Calculated properties

Calculations on La3Pt2Si3 [Cmcm] with r²SCAN yield a Re(ε) at 633 nm of 2.9 and an ε_2 at 633 nm of 15.
With r²SCAN, we obtain for Ga1 O1 Sc1 Y2 [P4/mmm] a Re(ε) at 633 nm of -2.1 and an ε_2 at 633 nm of 26.
With r2SCAN+rVV10, we obtain for Sc6BiSb2Te3 [C2/m] a Re(ε) at 633 nm of 7.0 and an ε_2 at 633 nm of 8.8.
With r²SCAN, we obtain for Ir1 Ti3 [Fm-3m] a Re(ε) at 633 nm of 2.6 and an ε_2 at 633 nm of 27.
Calculations on tetragonal PdO [P42/mmc] with r²SCAN yield a Re(ε) at 633 nm of 8.5 and an ε_2 at 633 nm of 12.
Calculations on Ga1 Hf1 Pd1 Pt1 [F-43m] with r²SCAN yield a Re(ε) at 633 nm of -2.5 and an ε_2 at 633 nm of 8.3.
With r²SCAN, we obtain for Am1 Pt1 [Cmcm] a Re(ε) at 633 nm of 4.0 and an ε_2 at 633 nm of 17.
With r²SCAN, we obtain for Mg4AgAu5 [P4/mmm] a Re(ε) at 633 nm of -25 and an ε_2 at 633 nm of 11.
With r2SCAN+rVV10, we obtain for Co2SbTe2 [P63/mmc] a Re(ε) at 633 nm of -0.31 and an ε_2 at 633 nm of 14.
With r²SCAN, we obtain for Al2 Ca1 Ge2 [P-3m1] a Re(ε) at 633 nm of 22 and an ε_2 at 633 nm of 7.3.
With r2SCAN+rVV10, we obtain for Ba2 Ga1 Sb2 [C2/m] a Re(ε) at 633 nm of 11 and an ε_2 at 633 nm of 9.1.
With r2SCAN+rVV10, we obtain for La1 Pt1 Sb1 [P63mc] a Re(ε) at 633 nm of 4.6 and an ε_2 at 633 nm of 18.